Compound  Symmetry  observed  Theory  Result
YCu2F8  I422  -  r²SCAN  energy above hull (E_hull) 93 meV atom⁻¹; cohesive energy 4.36 eV per atom; N(EF) 0.59 per eV per atom; γ_bare 15.4 mJ/(mol K²); density ρ 4.24 g cm⁻³
Ca2MgAu3  P-3m1  -  r²SCAN  energy above hull (E_hull) 50 meV atom⁻¹; cohesive energy 3.41 eV per atom; N(EF) 0.51 per eV per atom; γ_bare 7.20 mJ/(mol K²); density ρ 8.87 g cm⁻³; formation energy E_f calculated with spin–orbit coupling (SOC) -0.725 eV per atom
CuGa3Sr4  Pmm2  -  r²SCAN  energy above hull (E_hull) 43 meV atom⁻¹; cohesive energy 2.81 eV per atom; N(EF) 0.75 per eV per atom; γ_bare 14.08 mJ/(mol K²); density ρ 4.24 g cm⁻³
Mg8PdAg2  C2/m  -  r²SCAN  energy above hull (E_hull) 32 meV atom⁻¹; cohesive energy 2.35 eV per atom; N(EF) 0.33 per eV per atom; γ_bare 8.7 mJ/(mol K²); density ρ 3.97 g cm⁻³
NbRhTe4  Pmn21  -  r2SCAN+rVV10  energy above hull (E_hull) 0.0 meV atom⁻¹; cohesive energy 4.29 eV per atom; N(EF) 0.14 per eV per atom; γ_bare 1.98 mJ/(mol K²); density ρ 7.40 g cm⁻³; formation energy E_f calculated with spin–orbit coupling (SOC) -0.517 eV per atom
Pt2Sb2Sr  C2/m  Pt2Sb2Sr (phase not stated): Sommerfeld coefficient = 9.2 mJ/(mol K²) (polycrystal, arc-melted; structure differs from tetragonal CaBe2Ge2 type)  r²SCAN  energy above hull (E_hull) 54 meV atom⁻¹; cohesive energy 4.44 eV per atom; N(EF) 0.40 per eV per atom; γ_bare 4.70 mJ/(mol K²); density ρ 9.96 g cm⁻³; formation energy E_f calculated with spin–orbit coupling (SOC) -0.759 eV per atom
InSr  Fdd2  -  r²SCAN  energy above hull (E_hull) 0.0 meV atom⁻¹; cohesive energy 2.66 eV per atom; N(EF) 0.16 per eV per atom; γ_bare 0.78 mJ/(mol K²); density ρ 4.89 g cm⁻³
Sc3Ti  P63/mmc  -  r²SCAN  energy above hull (E_hull) 80 meV atom⁻¹; cohesive energy 4.11 eV per atom; N(EF) 1.19 per eV per atom; γ_bare 11.24 mJ/(mol K²); density ρ 3.31 g cm⁻³